First-principles data

r²SCAN gives GaAl2B2As5 (space group R3m) a conventional cell volume (hexagonal axes) of 574.2 Å³, a number of atoms in the cell of 30 and a volume per atom of 19.14 Å³. PBEsol gives NiAs-type MgTe (space group P63/mmc) a unit cell volume (Z = 2) of 103.1 Å³.